Calculated properties

Within vdW-DF-cx, Pd3Hg [Pm-3m, no. 221] is found to have a volume of the unit cell (4 atoms) of 62.94 Å³.
Sn2ZrTiO6 [Amm2] was studied in MACE-MPA-0 (machine-learned potential), where its volume of the unit cell equals 290.3 Å³ and its number of formula units Z equals 2.
Within SevenNet-l3i5 (machine-learned potential), CaSrTiZrO6 [F-43m, no. 216] is found to have a volume of the unit cell (40 atoms) of 529.9 Å³.
Co3Ni3Sn4TeS3 [Cm] was studied in SevenNet-l3i5 (machine-learned potential), where its volume of the unit cell equals 483.4 Å³ and its number of atoms in the cell equals 28.
Within r²SCAN, ZrTi2PtN [P4/mmm, no. 123] is found to have a volume of the unit cell of 74.05 Å³ and a number of formula units Z of 1.
Ni5Ag3 [Cmmm, no. 65] was studied in r²SCAN, where its volume of the unit cell (Z = 2) equals 208.0 Å³.
CsRbThSrS4 [P2/m, no. 10] was studied in mBEEF, where its volume of the unit cell equals 256.0 Å³ and its number of atoms in the cell equals 8.
Within PBEsol, Sr2ZrTiO6 [Fm-3m, no. 225] is found to have a volume of the unit cell of 516.6 Å³ and a number of atoms in the cell of 40.
Within r²SCAN, Y2AuMg [Fm-3m, no. 225] is found to have a volume of the unit cell of 395.1 Å³ and a number of atoms in the cell of 16.
AgCu2Sn [Pmn21, no. 31] was studied in PET-OMAD-S (machine-learned potential), where its volume of the unit cell (Z = 2) equals 122.3 Å³.
Zn2SSe [P3m1, no. 156] was studied in PBE, where its volume of the unit cell equals 87.15 Å³ and its number of atoms in the cell equals 4.
Within r²SCAN+rVV10, PtSnO [R32, no. 155] is found to have a volume of the unit cell (hexagonal axes) of 483.6 Å³ and a number of formula units Z of 9.
Within rev-vdW-DF2, TaWMo2Se8 [P3m1, no. 156] is found to have a volume of the unit cell (Z = 1) of 250.8 Å³.
fluorite HfO2 was studied in r²SCAN0, where its volume of the unit cell (Z = 4) equals 127.9 Å³.
Mg3MnO4 [R-3m, no. 166] was studied in r²SCAN+U, where its volume of the unit cell (hexagonal axes) equals 233.3 Å³ and its number of formula units Z equals 3.
MgFe2SnO6 [R3, no. 146] was studied in r²SCAN+U, where its volume of the unit cell (hexagonal axes) equals 321.3 Å³ and its number of formula units Z equals 3.
SiHfO4 [Cmmm, no. 65] was studied in PET-MAD-S 1.6 (machine-learned potential), where its volume of the unit cell equals 121.2 Å³ and its number of formula units Z equals 2.
Within r²SCAN, Hg8S5Te3 [P3m1] is found to have a volume of the unit cell (16 atoms) of 470.5 Å³ and a volume per atom of 29.40 Å³.
Within HSE06, GdAu2Mg [Fm-3m, no. 225] is found to have a volume of the unit cell (16 atoms) of 339.9 Å³ and a volume per atom of 21.25 Å³.
Within CHGNet 0.3.0 (machine-learned potential), YZnIn [Imma] is found to have a volume of the unit cell (Z = 4) of 269.2 Å³ and a volume per atom of 22.44 Å³.
Within r²SCAN+rVV10, C14H10Cl2N2O [P-1] is found to have a volume of the unit cell (58 atoms) of 646.1 Å³ and a volume per atom of 11.14 Å³.
Within HSE06+D3(BJ), C6H12CuN2O8 [P-1, no. 2] is found to have a volume of the unit cell (Z = 1) of 264.0 Å³.
Within r²SCAN, Li2TiO3 [C2/c] is found to have a volume of the unit cell (24 atoms) of 205.9 Å³.
Within r²SCAN, PrSc3S6 [P21/m, no. 11] is found to have a volume of the unit cell of 420.4 Å³, a number of formula units Z of 2 and a volume per atom of 21.02 Å³.